Crystal & Symmetry & Theory & Result & measured \\
\hline
IrLa$_3$C$_4$ & C2/m & DFT (r2SCAN) & energy above hull (E$_{hull}$) 4 meV per atom; cohesive energy E$_c$ 6.61 eV per atom; electronic density of states at the Fermi level N(E$_F$) 0.20 per eV per atom; bare linear specific-heat coefficient γ$_b$ 3.76 mJ/(mol K²); theoretical density 7.56 g/cm3; ΔH$_f$ (incl. SOC) -0.434 eV per atom & - \\
Pt$_3$IrCa$_2$Si$_4$ & P-4m2 & DFT (r2SCAN) & energy above hull (E$_{hull}$) 0.0 meV per atom; cohesive energy E$_c$ 5.72 eV per atom; electronic density of states at the Fermi level N(E$_F$) 0.29 per eV per atom; bare linear specific-heat coefficient γ$_b$ 6.8 mJ/(mol K²); theoretical density 9.46 g/cm3; ΔH$_f$ (incl. SOC) -1.011 eV per atom & - \\
Hf2Rh2Sn & P4/mbm & DFT (r2SCAN) & energy above hull (E$_{hull}$) 32 meV per atom; cohesive energy E$_c$ 6.18 eV per atom; electronic density of states at the Fermi level N(E$_F$) 0.26 per eV per atom; bare linear specific-heat coefficient γ$_b$ 3.05 mJ/(mol K²); theoretical density 12.34 g/cm3; ΔH$_f$ (incl. SOC) -0.810 eV per atom & - \\
PtMgLa & Pnma & DFT (r2SCAN) & energy above hull (E$_{hull}$) 0.0 meV per atom; cohesive energy E$_c$ 4.73 eV per atom; electronic density of states at the Fermi level N(E$_F$) 0.64 per eV per atom; bare linear specific-heat coefficient γ$_b$ 4.53 mJ/(mol K²); theoretical density 8.48 g/cm3; ΔH$_f$ (incl. SOC) -0.939 eV per atom & - \\
Ba2SrCa & F-43m & DFT (r2SCAN) & energy above hull (E$_{hull}$) 23 meV per atom; cohesive energy E$_c$ 1.98 eV per atom; electronic density of states at the Fermi level N(E$_F$) 0.81 per eV per atom; bare linear specific-heat coefficient γ$_b$ 7.64 mJ/(mol K²); theoretical density 2.98 g/cm3 & - \\
Be$_{13}$Y & Fm-3c & DFT (r2SCAN) & energy above hull (E$_{hull}$) 0.0 meV per atom; cohesive energy E$_c$ 4.02 eV per atom; electronic density of states at the Fermi level N(E$_F$) 0.18 per eV per atom; bare linear specific-heat coefficient γ$_b$ 5.9 mJ/(mol K²); theoretical density 2.59 g/cm3 & density = 2.56 g/cm³ \\
AlZn$_2$Ag$_4$ & Cmmm & DFT (r2SCAN) & energy above hull (E$_{hull}$) 66 meV per atom; cohesive energy E$_c$ 2.56 eV per atom; electronic density of states at the Fermi level N(E$_F$) 0.30 per eV per atom; bare linear specific-heat coefficient γ$_b$ 5.04 mJ/(mol K²); theoretical density 8.24 g/cm3 & - \\
In$_9$Ni$_4$La$_{11}$ & Cmmm & DFT (r2SCAN) & energy above hull (E$_{hull}$) 0.0 meV per atom; cohesive energy E$_c$ 4.06 eV per atom; electronic density of states at the Fermi level N(E$_F$) 0.61 per eV per atom; bare linear specific-heat coefficient γ$_b$ 34.6 mJ/(mol K²); theoretical density 7.10 g/cm3 & - \\
ZnTaTi$_2$ & P4/mmm & DFT (r2SCAN) & energy above hull (E$_{hull}$) 58 meV per atom; cohesive energy E$_c$ 4.78 eV per atom; electronic density of states at the Fermi level N(E$_F$) 1.06 per eV per atom; bare linear specific-heat coefficient γ$_b$ 10.04 mJ/(mol K²); theoretical density 8.53 g/cm3; ΔH$_f$ (incl. SOC) -0.082 eV per atom & - \\
TaScC$_2$ & R-3m & DFT (r2SCAN) & energy above hull (E$_{hull}$) 0.0 meV per atom; cohesive energy E$_c$ 7.63 eV per atom; electronic density of states at the Fermi level N(E$_F$) 0.12 per eV per atom; bare linear specific-heat coefficient γ$_b$ 1.12 mJ/(mol K²); theoretical density 8.87 g/cm3; ΔH$_f$ (incl. SOC) -0.827 eV per atom & - \\
Pb$_4$La$_5$ & Pnma & DFT (r2SCAN) & energy above hull (E$_{hull}$) 2 meV per atom; cohesive energy E$_c$ 4.27 eV per atom; electronic density of states at the Fermi level N(E$_F$) 0.37 per eV per atom; bare linear specific-heat coefficient γ$_b$ 7.74 mJ/(mol K²); theoretical density 8.08 g/cm3; ΔH$_f$ (incl. SOC) -0.866 eV per atom & formation enthalpy = -621.4 kJ/mol (direct isoperibol calorimetry) \\
Zr$_4$HfSc & Immm & DFT (r2SCAN) & energy above hull (E$_{hull}$) 0.0 meV per atom; cohesive energy E$_c$ 5.56 eV per atom; electronic density of states at the Fermi level N(E$_F$) 0.50 per eV per atom; bare linear specific-heat coefficient γ$_b$ 7.02 mJ/(mol K²); theoretical density 7.17 g/cm3; ΔH$_f$ (incl. SOC) -0.036 eV per atom & - \\
PtRh$_2$Fe & P4/mmm & DFT (r2SCAN) & energy above hull (E$_{hull}$) 0.0 meV per atom; cohesive energy E$_c$ 5.52 eV per atom; electronic density of states at the Fermi level N(E$_F$) 0.59 per eV per atom; bare linear specific-heat coefficient γ$_b$ 5.52 mJ/(mol K²); theoretical density 13.68 g/cm3; ΔH$_f$ (incl. SOC) -0.208 eV per atom & - \\
OsSr$_2$LiO$_6$ & Fm-3m & DFT (r2SCAN) & energy above hull (E$_{hull}$) 0.0 meV per atom; cohesive energy E$_c$ 5.27 eV per atom; electronic density of states at the Fermi level N(E$_F$) 0.34 per eV per atom; bare linear specific-heat coefficient γ$_b$ 8.0 mJ/(mol K²); theoretical density 6.49 g/cm3; ΔH$_f$ (incl. SOC) -2.242 eV per atom & - \\
Ga$_2$Pt$_3$Sb & Cmcm & DFT (r2SCAN) & energy above hull (E$_{hull}$) 24 meV per atom; cohesive energy E$_c$ 4.82 eV per atom; electronic density of states at the Fermi level N(E$_F$) 0.39 per eV per atom; bare linear specific-heat coefficient γ$_b$ 5.46 mJ/(mol K²); theoretical density 12.94 g/cm3; ΔH$_f$ (incl. SOC) -0.573 eV per atom & - \\
InPtCoHf & F-43m & DFT (r2SCAN) & energy above hull (E$_{hull}$) 20 meV per atom; cohesive energy E$_c$ 5.44 eV per atom; electronic density of states at the Fermi level N(E$_F$) 0.26 per eV per atom; bare linear specific-heat coefficient γ$_b$ 2.48 mJ/(mol K²); theoretical density 13.56 g/cm3; ΔH$_f$ (incl. SOC) -0.644 eV per atom & - \\
Rb3KZn2F9 & P-3m1 & DFT (r2SCAN) & energy above hull (E$_{hull}$) 11 meV per atom; cohesive energy E$_c$ 3.61 eV per atom; electronic density of states at the Fermi level N(E$_F$) 0.27 per eV per atom; bare linear specific-heat coefficient γ$_b$ 9.4 mJ/(mol K²); theoretical density 4.17 g/cm3 & - \\
Sc$_6$S$_5$ & C2/m & DFT (r2SCAN) & energy above hull (E$_{hull}$) 4 meV per atom; cohesive energy E$_c$ 5.47 eV per atom; electronic density of states at the Fermi level N(E$_F$) 0.44 per eV per atom; bare linear specific-heat coefficient γ$_b$ 11.3 mJ/(mol K²); theoretical density 3.48 g/cm3 & - \\
CoMoHf$_2$ & Fm-3m & DFT (r2SCAN) & energy above hull (E$_{hull}$) 133 meV per atom; cohesive energy E$_c$ 5.91 eV per atom; electronic density of states at the Fermi level N(E$_F$) 0.69 per eV per atom; bare linear specific-heat coefficient γ$_b$ 6.48 mJ/(mol K²); theoretical density 12.61 g/cm3; ΔH$_f$ (incl. SOC) -0.148 eV per atom & - \\
InZnAg$_5$ & P4/mmm & DFT (r2SCAN) & energy above hull (E$_{hull}$) 87 meV per atom; cohesive energy E$_c$ 2.56 eV per atom; electronic density of states at the Fermi level N(E$_F$) 0.33 per eV per atom; bare linear specific-heat coefficient γ$_b$ 5.39 mJ/(mol K²); theoretical density 9.26 g/cm3 & - \\
Sc7AsS5 & Cmcm & DFT (r2SCAN) & energy above hull (E$_{hull}$) 9 meV per atom; cohesive energy E$_c$ 5.41 eV per atom; electronic density of states at the Fermi level N(E$_F$) 0.50 per eV per atom; bare linear specific-heat coefficient γ$_b$ 15.5 mJ/(mol K²); theoretical density 3.81 g/cm3 & - \\
Al$_3$Ni$_{12}$Fe & P4/mmm & DFT (r2SCAN) & energy above hull (E$_{hull}$) 0.0 meV per atom; cohesive energy E$_c$ 4.81 eV per atom; electronic density of states at the Fermi level N(E$_F$) 0.49 per eV per atom; bare linear specific-heat coefficient γ$_b$ 18.6 mJ/(mol K²); theoretical density 7.98 g/cm3 & - \\
InCo$_2$U$_2$ & P4/mbm & DFT (r2SCAN) & energy above hull (E$_{hull}$) 97 meV per atom; cohesive energy E$_c$ 4.63 eV per atom; electronic density of states at the Fermi level N(E$_F$) 1.20 per eV per atom; bare linear specific-heat coefficient γ$_b$ 14.15 mJ/(mol K²); theoretical density 12.56 g/cm3; ΔH$_f$ (incl. SOC) -0.127 eV per atom & - \\
PbCuGd & P6$_3$/mmc & DFT (r2SCAN) & energy above hull (E$_{hull}$) 69 meV per atom; cohesive energy E$_c$ 4.00 eV per atom; electronic density of states at the Fermi level N(E$_F$) 0.20 per eV per atom; bare linear specific-heat coefficient γ$_b$ 1.44 mJ/(mol K²); theoretical density 10.29 g/cm3; ΔH$_f$ (incl. SOC) -0.443 eV per atom & - \\
Zn$_6$Au$_3$Y$_2$ & P-62m & DFT (r2SCAN) & energy above hull (E$_{hull}$) 61 meV per atom; cohesive energy E$_c$ 2.95 eV per atom; electronic density of states at the Fermi level N(E$_F$) 0.50 per eV per atom; bare linear specific-heat coefficient γ$_b$ 13.1 mJ/(mol K²); theoretical density 9.36 g/cm3; ΔH$_f$ (incl. SOC) -0.486 eV per atom & - \\
GaPd$_4$Sr$_2$Si$_3$ & P-4m2 & DFT (r2SCAN) & energy above hull (E$_{hull}$) 20 meV per atom; cohesive energy E$_c$ 4.43 eV per atom; electronic density of states at the Fermi level N(E$_F$) 0.49 per eV per atom; bare linear specific-heat coefficient γ$_b$ 11.5 mJ/(mol K²); theoretical density 6.67 g/cm3 & - \\
La3ZnO & Cmcm & r2SCAN+rVV10 & energy above hull (E$_{hull}$) 37 meV per atom; cohesive energy E$_c$ 4.80 eV per atom; electronic density of states at the Fermi level N(E$_F$) 0.66 per eV per atom; bare linear specific-heat coefficient γ$_b$ 7.85 mJ/(mol K²); theoretical density 6.69 g/cm3 & - \\
La2Zn4Al3Si & P-4m2 & DFT (r2SCAN) & energy above hull (E$_{hull}$) 56 meV per atom; cohesive energy E$_c$ 3.37 eV per atom; electronic density of states at the Fermi level N(E$_F$) 0.29 per eV per atom; bare linear specific-heat coefficient γ$_b$ 6.8 mJ/(mol K²); theoretical density 5.50 g/cm3 & - \\
YCoB & P4/nmm & r2SCAN+rVV10 & energy above hull (E$_{hull}$) 0.0 meV per atom; cohesive energy E$_c$ 5.68 eV per atom; electronic density of states at the Fermi level N(E$_F$) 0.43 per eV per atom; bare linear specific-heat coefficient γ$_b$ 3.06 mJ/(mol K²); theoretical density 5.63 g/cm3 & - \\
ZnIr$_9$Ti$_2$ & P4/mmm & DFT (r2SCAN) & energy above hull (E$_{hull}$) 55 meV per atom; cohesive energy E$_c$ 6.76 eV per atom; electronic density of states at the Fermi level N(E$_F$) 0.97 per eV per atom; bare linear specific-heat coefficient γ$_b$ 27.4 mJ/(mol K²); theoretical density 18.4 g/cm3; ΔH$_f$ (incl. SOC) -0.510 eV per atom & - \\
Os$_2$RbO$_8$ & P-1 & r2SCAN+rVV10 & energy above hull (E$_{hull}$) 4 meV per atom; cohesive energy E$_c$ 4.94 eV per atom; electronic density of states at the Fermi level N(E$_F$) 0.37 per eV per atom; bare linear specific-heat coefficient γ$_b$ 9.5 mJ/(mol K²); theoretical density 5.53 g/cm3; ΔH$_f$ (incl. SOC) -1.228 eV per atom & - \\
ScY$_{12}$La$_3$ & P4/mmm & DFT (r2SCAN) & energy above hull (E$_{hull}$) 41 meV per atom; cohesive energy E$_c$ 4.04 eV per atom; electronic density of states at the Fermi level N(E$_F$) 0.77 per eV per atom; bare linear specific-heat coefficient γ$_b$ 29.1 mJ/(mol K²); theoretical density 4.68 g/cm3 & - \\